Computed values

Hf₂ZrPt₄Sb₄ (space group I-42m), p-type carriers
functional: r²SCAN + SOC
remark: The undoped crystal's own electrons and holes change the coefficient by 10 μV/K or more up to 10¹⁸ per cm³ at 900 K, and the second set's often at heavier doping and lower temperature too. Those values hang on the gap, and on giving electrons and holes the same relaxation time. HSE06 gives these bands a gap of 1.33 eV
S (900 K, doping 1e+18 cm⁻³): 663 uV/K
S (900 K, doping 1e+19 cm⁻³): 509 uV/K
S (900 K, doping 1e+20 cm⁻³): 315 uV/K
S (900 K, doping 1e+21 cm⁻³): 138 uV/K

Ba₂Sc₂O₅ (space group Pbam), electrons in the conduction band
functional: HSE06 + SOC
S (900 K, doping 1e+18 cm⁻³): -677 uV/K
S (900 K, doping 1e+19 cm⁻³): -479 uV/K
S (900 K, doping 1e+20 cm⁻³): -285 uV/K
S (900 K, doping 1e+21 cm⁻³): -112 uV/K

LiSbO₃ (lithium metaantimonate) (space group Pnna), electrons in the conduction band
functional: r²SCAN + SOC
S (900 K, doping 1e+18 cm⁻³): -533 uV/K
S (900 K, doping 1e+19 cm⁻³): -336 uV/K
S (900 K, doping 1e+20 cm⁻³): -155 uV/K

high carnegieite (NaAlSiO₄), p-type carriers
functional: HSE06 + SOC
remark: The holes are so heavy that they may hop rather than move in bands, which the calculation assumes
S (900 K, doping 1e+18 cm⁻³): 887 uV/K
S (900 K, doping 1e+19 cm⁻³): 689 uV/K
S (900 K, doping 1e+20 cm⁻³): 490 uV/K
S (900 K, doping 1e+21 cm⁻³): 290 uV/K

Ca₃Cu₂Zn₂As₄ (space group P-3m1), electrons in the conduction band
functional: r²SCAN + SOC
remark: The undoped crystal's own electrons and holes change the coefficient by 10 μV/K or more up to 10¹⁸ per cm³ at 300 K, up to 10¹⁹ at 600 K and up to 10²⁰ at 900 K, and the second set's often at heavier doping and lower temperature too. Those values, of which some even have their sign reversed, hang on the gap, and on giving electrons and holes the same relaxation time. r2SCAN usually makes a gap too narrow. HSE06 gives these bands a gap of 0.61 eV
S (900 K, doping 1e+18 cm⁻³): 22 uV/K
S (900 K, doping 1e+19 cm⁻³): -28 uV/K
S (900 K, doping 1e+20 cm⁻³): -234 uV/K
S (900 K, doping 1e+21 cm⁻³): -145 uV/K

ZnAl₂Se₄ (zinc aluminum selenide) (space group Fd-3m), p-type carriers
functional: HSE06 + SOC
S (900 K, doping 1e+18 cm⁻³): 761 uV/K
S (900 K, doping 1e+19 cm⁻³): 563 uV/K
S (900 K, doping 1e+20 cm⁻³): 364 uV/K
S (900 K, doping 1e+21 cm⁻³): 165 uV/K

In3AlAs4 (space group P-43m), electrons
functional: HSE06 + SOC
S (900 K, doping 1e+18 cm⁻³): -297 uV/K
S (900 K, doping 1e+19 cm⁻³): -132 uV/K

Cu3NbSe2S2 (space group Cmm2), holes
functional: r²SCAN + SOC
S (900 K, doping 1e+18 cm⁻³): 742 uV/K
S (900 K, doping 1e+19 cm⁻³): 544 uV/K
S (900 K, doping 1e+20 cm⁻³): 348 uV/K
S (900 K, doping 1e+21 cm⁻³): 168 uV/K